Computed values

orthorhombic Mg4NiGa3 (Pmm2, #25); DFT (r2SCAN); electrons per atom (filled shells, Ni 3d): 9.1; band centre from the Fermi level (filled shells, Ni 3d): -1.63 eV; electrons per atom (filled shells, Ga 4s): 1.4; band centre from the Fermi level (filled shells, Ga 4s): -6.48 eV; electrons per atom (filled shells, Ga 4p): 3.0; band centre from the Fermi level (filled shells, Ga 4p): -3.08 eV
La2AgAu4Ge3 (P-4m2); DFT (r2SCAN); electrons per atom (filled shells, Au 5d): 9.6; band centre from the Fermi level (filled shells, Au 5d): -5.20 eV; electrons per atom (filled shells, Ge 4s): 1.5; band centre from the Fermi level (filled shells, Ge 4s): -8.85 eV; electrons per atom (filled shells, Ge 4p): 3.1; band centre from the Fermi level (filled shells, Ge 4p): -3.34 eV
rhombohedral Cs2TiPo3O12 (R-3m, #166); DFT (r2SCAN); electrons per atom (filled shells, Cs 5p): 6.0; band centre from the valence band top (filled shells, Cs 5p): -5.72 eV; electrons per atom (filled shells, Ti 3d): 2.0; band centre from the valence band top (filled shells, Ti 3d): -2.80 eV; electrons per atom (filled shells, Po 6p): 1.3; band centre from the valence band top (filled shells, Po 6p): -4.76 eV
hexagonal Ti5ZnAl3 (P6_3/mcm, #193); DFT (r2SCAN); electrons per atom (filled shells, Ti 3d): 3.0; band centre from the Fermi level (filled shells, Ti 3d): -1.27 eV; electrons per atom (filled shells, Zn 3d): 9.9; band centre from the Fermi level (filled shells, Zn 3d): -7.39 eV; electrons per atom (filled shells, Al 3p): 2.6; band centre from the Fermi level (filled shells, Al 3p): -2.31 eV
orthorhombic ScMn4Si2 (Cmmm, #65); DFT (r2SCAN); electrons per atom (filled shells, Sc 3d): 1.9; band centre from the Fermi level (filled shells, Sc 3d): -2.31 eV; electrons per atom (filled shells, Mn 3d): 5.7; band centre from the Fermi level (filled shells, Mn 3d): -2.87 eV; electrons per atom (filled shells, Si 3p): 3.3; band centre from the Fermi level (filled shells, Si 3p): -3.77 eV
cubic Cs2LiBiF6 (Fm-3m, #225); DFT (r2SCAN); electrons per atom (filled shells, F 2p): 5.7; band centre from the valence band top (filled shells, F 2p): -2.36 eV
trigonal W2MoSe2S4 (P3m1, #156); r2SCAN+rVV10; electrons per atom (filled shells, S 3p): 4.3; band centre from the valence band top (filled shells, S 3p): -4.14 eV
orthorhombic La3CuGa10 (Pmmm, #47); DFT (r2SCAN); electrons per atom (filled shells, La 5d): 2.1; band centre from the Fermi level (filled shells, La 5d): -2.17 eV; electrons per atom (filled shells, La 4f): 0.1; band centre from the Fermi level (filled shells, La 4f): -1.61 eV; electrons per atom (filled shells, Cu 3d): 9.7; band centre from the Fermi level (filled shells, Cu 3d): -3.87 eV
monoclinic C6H5BrN2 (P2_1/c, #14); r2SCAN+rVV10; electrons per atom (filled shells, C 2p): 2.5; band centre from the valence band top (filled shells, C 2p): -5.35 eV; electrons per atom (filled shells, H 1s): 0.6; band centre from the valence band top (filled shells, H 1s): -6.51 eV; electrons per atom (filled shells, N 2p): 3.2; band centre from the valence band top (filled shells, N 2p): -4.81 eV
rhombohedral Hf2V3Ir (R-3m, #166); DFT (r2SCAN); electrons per atom (filled shells, Hf 5d): 3.1; band centre from the Fermi level (filled shells, Hf 5d): -1.78 eV; electrons per atom (filled shells, V 3d): 3.9; band centre from the Fermi level (filled shells, V 3d): -1.48 eV; electrons per atom (filled shells, Ir 5d): 7.8; band centre from the Fermi level (filled shells, Ir 5d): -3.80 eV
tetragonal La3In4Ge (I4/mcm, #140); DFT (r2SCAN); electrons per atom (filled shells, In 5p): 2.0; band centre from the Fermi level (filled shells, In 5p): -1.96 eV; electrons per atom (filled shells, Ge 4s): 1.4; band centre from the Fermi level (filled shells, Ge 4s): -7.51 eV; electrons per atom (filled shells, Ge 4p): 2.7; band centre from the Fermi level (filled shells, Ge 4p): -1.27 eV
Ca8Si11 (Imm2); DFT (r2SCAN); electrons per atom (filled shells, Si 3p): 3.4; band centre from the Fermi level (filled shells, Si 3p): -3.18 eV
rhombohedral Zr3Fe8In (R3m, #160); DFT (r2SCAN); electrons per atom (filled shells, Zr 4d): 3.2; band centre from the Fermi level (filled shells, Zr 4d): -2.23 eV; electrons per atom (filled shells, Fe 3d): 6.8; band centre from the Fermi level (filled shells, Fe 3d): -2.39 eV; electrons per atom (filled shells, In 5s): 1.2; band centre from the Fermi level (filled shells, In 5s): -6.51 eV
monoclinic Mg8Ga2Ge (C2/m, #12); DFT (r2SCAN); electrons per atom (filled shells, Ge 4p): 4.4; band centre from the Fermi level (filled shells, Ge 4p): -2.86 eV
Ba3Ag2Au (Cmmm); DFT (r2SCAN); electrons per atom (filled shells, Ba 5p): 6.0; band centre from the Fermi level (filled shells, Ba 5p): -14.39 eV; electrons per atom (filled shells, Ag 4d): 9.9; band centre from the Fermi level (filled shells, Ag 4d): -4.93 eV; electrons per atom (filled shells, Au 5d): 9.8; band centre from the Fermi level (filled shells, Au 5d): -4.51 eV
ZrMn5P3 (P21/m); DFT (r2SCAN); electrons per atom (filled shells, Zr 4d): 3.2; band centre from the Fermi level (filled shells, Zr 4d): -3.07 eV; electrons per atom (filled shells, Mn 3d): 5.8; band centre from the Fermi level (filled shells, Mn 3d): -2.61 eV; electrons per atom (filled shells, P 3p): 3.9; band centre from the Fermi level (filled shells, P 3p): -5.16 eV